Computed values

Within r²SCAN, In2HfF6 [P-3m1] is found to have a ρ_calc of 4.56 g/cm^3 and a cohesive energy of 4.90 eV per atom.
Within r²SCAN, Rh2FeIn [P4/mmm] is found to have a ρ_calc of 10.5 g/cm^3.
Within r²SCAN+rVV10, amorphous Ge₄₂S₃₃Se₂₅ (remark: a learned potential made the glass) is found to have a volumetric mass density of 3.895 g/cm^3, a modulus of elasticity in tension of 26.445 GPa, an average CN of 2.787, an average nearest-neighbor bond length of 2.347 Å and a formation energy relative to the pure elements of -0.205 eV per atom.
MgAl₂SbAsSe₄ [R3̄m] was studied in vdW-DF3-opt2, where its ρ_calc equals 4.33 g/cm^3 and its ΔE vs. competing phases equals 38 meV per atom.
NdTiTe₃ [Cmcm] was studied in HSE06+D3, where its ρ_calc equals 7.01 g/cm^3.
Within r²SCAN, Sr6PtTi5O18 [C2/m] is found to have a ρ_calc of 5.77 g/cm^3, a ΔE vs. competing phases of -2 meV per atom and a cohesive energy of 6.20 eV per atom.
Within r²SCAN+rVV10, mayenite electride (C12A7:e-) is found to have a ρ_calc of 2.66 g/cm^3, a ΔE vs. competing phases of 26 meV per atom, a cohesive energy of 6.24 eV per atom and a D(E_F) of 0.07 per eV per atom.
V₇Ir [Im3̄m] was studied in r²SCAN, where its ρ_calc equals 8.615 g/cm^3, its average nearest-neighbour interatomic distance equals 2.580 Å, its unit cell dimension a equals 5.959 Å and its mean Ir-site bond distance (CN = 8) equals 2.580 Å.